Task: estimate the r2SCAN result for TiNi7 (space group P4/mmm).
Answer: total spin moment per formula unit 2.82 μB

Task: estimate the OFR2 result for ε1-tricopper germanide (space group #59).
Answer: net magnetisation 0.00 μB per formula unit

Task: estimate the r2SCAN result for YAl$_2$Si$_2$ (space group #164).
Answer: total magnetic moment 0.00 μB per formula unit

Task: estimate the r2SCAN result for HfTiB$_4$ (space group #191).
Answer: net magnetic moment 0.00 μB/formula unit

Q: What does r2SCAN give for FeN4 (space group C2/m)?
A: The magnetic moment is 0.00 μB per formula unit.

Task: estimate the r2SCAN+U result for smithsonite (zinc(II) carbonate) (space group #167).
Answer: total spin moment 0.00 μB per formula unit

Q: What does r2SCAN+rVV10 give for Bi$_4$B$_{18}$SeS$_{17}$ (space group #164)?
A: The net magnetic moment is 0.00 μB/formula unit.

Q: What does PBE give for Re$_3$VS$_5$Se$_3$ (space group #156)?
A: The net moment is 0.00 μB/formula unit.

Task: estimate the HSE06 result for Ba$_6$FeCoC$_8$ (space group #2) (remark: another spin order may be lower).
Answer: magnetic moment 1.64 μB per formula unit

Task: estimate the PBEsol result for Ta$_2$MoBC$_2$ (space group #63).
Answer: total spin moment per formula unit 0.00 μB

Task: estimate the r2SCAN result for NiIr$_2$Sn$_6$ (space group #71).
Answer: magnetic moment per formula unit 0.00 μB

Task: estimate the r2SCAN+rVV10 result for Pb$_2$InTe$_3$ (space group #164).
Answer: magnetic moment per formula unit 0.00 μB

Q: What does LDA give for Pd5Al2Si (space group Pbam)?
A: The net magnetic moment is 0.00 μB/formula unit.

Q: What does r2SCAN give for CuNiMoO$_5$ (space group #15)?
A: The net magnetisation is 0.00 μB per formula unit.

Task: estimate the PBE result for FeCoPdCu (space group #47) (remark: another spin order may be lower).
Answer: net magnetisation 4.92 μB per formula unit

Q: What does HSE06 give for BeSO$_4$ (beryllium sulphate) (space group #9)?
A: The magnetic moment per formula unit is 0.00 μB.

Task: estimate the r2SCAN result for ScZrTiOs$_3$ (space group #156).
Answer: total magnetic moment 0.00 μB per formula unit

Task: estimate the PBEsol result for FeRu$_3$ (space group #139) (remark: not the ground state).
Answer: total spin moment 0.94 μB/formula unit

Task: estimate the r2SCAN+rVV10 result for Th$_3$TeO$_8$ (space group #8).
Answer: net magnetic moment per f.u. 0.00 μB

Q: What does r2SCAN give for L10 CoPt?
A: The total spin moment per formula unit is 2.45 μB.

Q: What does HSE06+D3 give for KCuGaF$_6$ (space group #113)?
A: The total spin moment is 0.00 μB per formula unit.

Q: What does r2SCAN give for Sc$_9$Pt$_{10}$ (space group #87)?
A: The total magnetic moment is 0.00 μB per formula unit.

Task: estimate the r2SCAN+U+rVV10 result for Cs$_3$RbMn$_2$Br$_9$ (space group #164).
Answer: total magnetic moment 9.0 μB per formula unit

Task: estimate the r2SCAN result for LiFe$_6$Ge$_4$ (space group #166).
Answer: magnetic moment 0.00 μB per formula unit